DFT results

Within SOGGA11, HfTiWPd (P4mm) is found to have a unit cell volume (4 atoms) of 69.96 Å³.

cubic GaV4S8 was studied in r2SCAN+rVV10, where its unit cell volume (52 atoms) equals 900.6 Å³.

Within r2SCAN meta-GGA, HfSiO4 (I-4m2) is found to have a unit cell volume of 274.2 Å³ and a number of atoms in the cell of 12.

FeCoPd4 (P4/mmm) was studied in PET-OMat-S (machine-learned potential), where its unit cell volume equals 84.93 Å³ and its number of formula units Z equals 1.

AuSn8Sb (C222) was studied in r2SCAN meta-GGA, where its unit cell volume (Z = 2) equals 551.6 Å³ and its volume per atom equals 27.58 Å³.

Within rev-vdW-DF2, Sc2Ge2Se5 (P-3m1) is found to have a unit cell volume of 211.1 Å³, a number of atoms in the cell of 9 and a volume per atom of 23.46 Å³.

Within MEAM (force field), CoCu (P-6m2) is found to have a unit cell volume (2 atoms) of 23.22 Å³ and a volume per atom of 11.61 Å³.

Mn2SiO4 olivine was studied in DFT (PBEsol), where its unit cell volume equals 316.1 Å³ and its number of formula units Z equals 4.

RbPb2Br5 (I4/mcm) was studied in HSEsol, where its unit cell volume equals 1024 Å³ and its number of formula units Z equals 4.

Within r2SCAN+U, Cs2TiO3 (Cmce) is found to have a unit cell volume of 1091 Å³ and a number of atoms in the cell of 48.

Na2CuAsS4 (I-42m) was studied in r2SCAN meta-GGA, where its unit cell volume equals 363.3 Å³ and its number of atoms in the cell equals 16.

Within PET-OMat-S (machine-learned potential), Sc4AgHg2In (R-3m) is found to have a unit cell volume (hexagonal axes) of 521.8 Å³, a number of formula units Z of 3 and a volume per atom of 21.74 Å³.

IrPtGeSi (P21/m) was studied in DFT (PBEsol), where its unit cell volume equals 121.1 Å³ and its number of formula units Z equals 2.

Within PET-MAD-S 1.6 (machine-learned potential), BeCdZn2Se4 (Cm) is found to have a unit cell volume (16 atoms) of 362.4 Å³.

Within r2SCAN+U, CrSb3O6 (Ima2) is found to have a unit cell volume of 664.8 Å³ and a number of formula units Z of 4.

Within SevenNet-l3i5 (machine-learned potential), TaNb6Co6 (R-3m) is found to have a unit cell volume (hexagonal axes) of 564.9 Å³ and a number of formula units Z of 3.

CsPbVBr6 (C2) was studied in r2SCAN+U+rVV10, where its unit cell volume equals 709.4 Å³ and its number of formula units Z equals 2.

rock salt SrS was studied in PET-MAD-S 1.6 (machine-learned potential), where its unit cell volume (8 atoms) equals 221.3 Å³ and its volume per atom equals 27.66 Å³.

Bi2MnAlO6 (R3) was studied in DFT (PBEsol), where its unit cell volume (hexagonal axes, Z = 3) equals 347.4 Å³.

Within DFT (PBEsol), Ti2Pt6CuAg3 (Cm) is found to have a unit cell volume of 359.3 Å³ and a number of atoms in the cell of 24.

AuAgSn3 (C2) was studied in WC, where its unit cell volume equals 479.6 Å³ and its number of formula units Z equals 4.

Within DFT-LDA, vacancy-ordered double perovskite Cs2SnBr6 (Fm-3m) is found to have a unit cell volume (Z = 4) of 1155 Å³.

Ti3MoGe2 (P-3m1) was studied in r2SCAN meta-GGA, where its unit cell volume equals 92.31 Å³, its number of formula units Z equals 1 and its volume per atom equals 15.39 Å³.

LiGdF4 (I41/a) was studied in vdW-DF-cx, where its unit cell volume (Z = 4) equals 301.0 Å³.